Simulation summary

[r2SCAN meta-GGA] monoclinic Y2Ir2Al3 in C2/m, #12, 193Ir Mössbauer resonance: δ(Ir) relative to metallic Ir = 1.11 mm/s